monoclinic O14S4Te (P21/c); r²SCAN+rVV10; unit cell volume (76 atoms): 997.1 Å³
Sb2Se2Te (R-3m); rVV10; unit cell volume (hexagonal axes, Z = 3): 451.0 Å³; volume per atom: 30.07 Å³
SrMgIn2O5 (P-6m2); r²SCAN; unit cell volume: 117.2 Å³; number of atoms in the cell: 9
triclinic Al3GaLa4O12 (P-1); HISS; unit cell volume (20 atoms): 219.1 Å³
orthorhombic CdPbSn2Te4 (Cmmm); N12; unit cell volume (16 atoms): 495.9 Å³; volume per atom: 30.99 Å³
rhombohedral AgBr6LiSr2 (R3); r²SCAN+rVV10; unit cell volume (hexagonal axes): 912.3 Å³; number of formula units Z: 3
PrFe4P12 (Im-3); r²SCAN; unit cell volume (34 atoms): 473.6 Å³
CsKBi2O4 (C2); MACE-MPA-0 (machine-learned potential); unit cell volume: 391.7 Å³; number of formula units Z: 2
rhombohedral Br9Cs3Mo2 (R3m); r²SCAN+U+rVV10; unit cell volume (hexagonal axes, 42 atoms): 1405 Å³; volume per atom: 33.46 Å³
rhombohedral Nb2W5 (R-3m); HSE12s; unit cell volume (hexagonal axes): 341.1 Å³; number of formula units Z: 3
trigonal At3CsK2 (P-3m1); PET-MAD-S 1.6+D3(BJ) (machine-learned potential); unit cell volume (6 atoms): 314.9 Å³
Li8SnO6 (R-3); PBEsol; unit cell volume (hexagonal axes, 45 atoms): 393.9 Å³; volume per atom: 8.753 Å³
rhombohedral O3SeY3 (R-3); r²SCAN; unit cell volume (hexagonal axes, 42 atoms): 759.8 Å³
cubic RhSnZn (F-43m); SCAN+rVV10; unit cell volume (Z = 4): 220.1 Å³; volume per atom: 18.34 Å³
tetragonal gallium phosphate (I-4); r²SCAN; unit cell volume (12 atoms): 178.3 Å³
rhombohedral AuCo8Hf3 (R3m); r²SCAN; unit cell volume (hexagonal axes): 482.3 Å³; number of atoms in the cell: 36
LuFe2Ge2 (P4/nmm); r²SCAN; unit cell volume (10 atoms): 160.6 Å³; volume per atom: 16.06 Å³
monoclinic ordered GeSe0.5Te0.5 (Cm); PBEsol; unit cell volume (24 atoms): 575.8 Å³; volume per atom: 23.99 Å³
monoclinic GePtRuSi (Pm); PBEsol; unit cell volume (8 atoms): 116.8 Å³
WMoO6 (P-1); r²SCAN; unit cell volume: 428.2 Å³; number of formula units Z: 4
rhombohedral rubidium dibromoiodide (R-3m); r²SCAN; unit cell volume (hexagonal axes, 12 atoms): 656.3 Å³
tetragonal BaMnO4Pb (I4mm); r²SCAN; unit cell volume (Z = 2): 197.9 Å³; volume per atom: 14.14 Å³
tetragonal BaCoO4Pt (P4/mbm); r²SCAN+U; unit cell volume: 239.0 Å³; number of atoms in the cell: 14; volume per atom: 17.07 Å³
cubic Al2CuFe (Fm-3m); r²SCAN; unit cell volume (16 atoms): 201.3 Å³